formula  symmetry  theory  result
CaRb2Cl2Br2  #139  GGA-PBEsol  cell volume (14 atoms) 479.5 Å³
GeBi2Te4  #119  GGA-PBEsol  cell volume 453.4 Å³; number of atoms in the cell 14; volume per atom 32.38 Å³
GaNi8  #139  r²SCAN+rVV10  cell volume (Z = 2) 191.6 Å³; volume per atom 10.64 Å³
Pb3C2Ge  #20  GGA-PBE  cell volume 555.5 Å³; number of formula units Z 4
TiVRu2  P4/mmm  GGA-PBEsol  cell volume (4 atoms) 54.36 Å³
CuAl8  I4/mmm  EAM (force field)  cell volume (18 atoms) 268.4 Å³; volume per atom 14.91 Å³
Hf4Si2AsPTe4  I-42m  vdW-DF2  cell volume 616.1 Å³; number of atoms in the cell 24
rhombohedral Sb  #166  PBE+D3  cell volume (hexagonal axes, 6 atoms) 186.7 Å³; volume per atom 31.12 Å³
Mg3V2O8  R-3m  AM05  cell volume (hexagonal axes, 39 atoms) 430.3 Å³; volume per atom 11.03 Å³
In2CuNi  #12  GGA-PBEsol  cell volume (24 atoms) 415.7 Å³
pseudowollastonite-type SrGeO3  C2/c  r²SCAN  cell volume 958.8 Å³; number of atoms in the cell 60
PdNiSn2  P21/m  GGA-PBE  cell volume (Z = 2) 149.4 Å³